Simulation summary

* O7Si2TbTm (C2, #5): r2SCAN VB1–VB2 splitting 0.09 eV